{"compound": "CoMnTe2", "space_group": "P-3m1", "method": "PET-OMat-S (machine-learned potential)", "cell volume V [Å³]": 79.80, "number of atoms in the cell": 4}